DFT results

With r2SCAN+D4, we obtain for rhombohedral Zr₂AsTe₂ (R-3m, no. 166) a net moment of 0.00 μB per formula unit.

With PBE+U, we obtain for monoclinic Ni₂Tl₂O₃F₂ (C2/m, no. 12) a net moment of 0.00 μB per formula unit.

With r2SCAN, we obtain for Sr3InTi2O9 (P-3m1) a net moment of 1.00 μB per formula unit.

With r2SCAN, we obtain for RbFe2O2(PO4) (I-42d) a net moment of 0.00 μB per formula unit.

With r2SCAN, we obtain for tetragonal InSr₃Ba₁₂ (P4/mmm, no. 123) a net moment of 0.00 μB per formula unit.

Calculations on orthorhombic NiZn₃Te₅ (Pbam, no. 55) with r2SCAN+rVV10 (remark: the magnetic order is undecided) yield a net moment of 0.32 μB per formula unit.

Calculations on tetragonal Mn₉Li₂O₁₆ (P-4, no. 81) with r2SCAN+U yield a net moment of 17.00 μB per formula unit.

With r2SCAN, we obtain for monoclinic PaCrTl₂S₄ (P2/m, no. 10) a net moment of 4.99 μB per formula unit.

With PBEsol, we obtain for Lu4S5 (I4/m) a net moment of 0.00 μB per formula unit.

With r2SCAN+U, we obtain for orthorhombic Mn₃CoO₄ (Amm2, no. 38) a net moment of 0.00 μB per formula unit.

With r2SCAN+U, we obtain for hexagonal Fe₉F₂₉ (P6₃/m, no. 176) a net moment of 5.00 μB per formula unit.

With r2SCAN, we obtain for trigonal Co₂Mo₃Nb₄ (P-3m1, no. 164) (remark: another spin order may be lower) a net moment of 3.38 μB per formula unit.

With r2SCAN+rVV10, we obtain for cubic Sc₂NiMgTe₄ (Fd-3m, no. 227) a net moment of 0.00 μB per formula unit.

Calculations on triclinic CrAgF₆ (P-1, no. 2) with r2SCAN+U yield a net moment of 1.00 μB per formula unit.

With PBEsol, we obtain for cubic Be₂CuRh (Fm-3m, no. 225) a net moment of 0.00 μB per formula unit.

With r2SCAN, we obtain for tetragonal Sn₄Si (P4₁, no. 76) a net moment of 0.00 μB per formula unit.

Calculations on monoclinic NbMo₂TiO₈ (C2/m, no. 12) with PBEsol (remark: not the ground state) yield a net moment of 1.51 μB per formula unit.

With r2SCAN, we obtain for AgOsCl6 (P42/m) a net moment of 0.00 μB per formula unit.

With r2SCAN, we obtain for hexagonal Sn₂ZrHf₂N₂ (P6₃/mmc, no. 194) a net moment of 0.00 μB per formula unit.

Calculations on rhombohedral V₄Ba₃K₄O₁₅ (R-3m, no. 166) with r2SCAN+U yield a net moment of 0.00 μB per formula unit.

Calculations on triclinic InMo₇P₁₆O₅₆ (P-1, no. 2) with r2SCAN+U yield a net moment of 13.00 μB per formula unit.

Calculations on AgSO4 (P21/m) with r2SCAN yield a net moment of 0.00 μB per formula unit.

Calculations on cubic Al₃InSb₄ (P-43m, no. 215) with r2SCAN+rVV10 yield a net moment of 0.00 μB per formula unit.

Calculations on chalcopyrite AgAlS2 (I-42d) with HSE06+D3 yield a net moment of 0.00 μB per formula unit.

Calculations on tetragonal WPdCu₂Te₄ (P-42m, no. 111) with r2SCAN yield a net moment of 0.00 μB per formula unit.

Calculations on triclinic CsCN₃ (P-1, no. 2) with HSEsol yield a net moment of 0.00 μB per formula unit.

Calculations on monoclinic Pt₅Pd₂Ni₅ (C2/m, no. 12) with r2SCAN yield a net moment of 7.16 μB per formula unit.

Calculations on monoclinic BeLi₂SiS₄ (Pc, no. 7) with r2SCAN+rVV10 yield a net moment of 0.00 μB per formula unit.

Calculations on cubic InPd₂La (Fm-3m, no. 225) with r2SCAN yield a net moment of 0.00 μB per formula unit.

With r2SCAN, we obtain for cubic Zn₂Ti₃O (P4₁32, no. 213) (remark: the magnetic order is undecided) a net moment of 1.59 μB per formula unit.

With r2SCAN, we obtain for Ru8H (P-1) a net moment of 0.00 μB per formula unit.

With r2SCAN+U, we obtain for RbAcV2O6 (P4/mmm) a net moment of 0.00 μB per formula unit.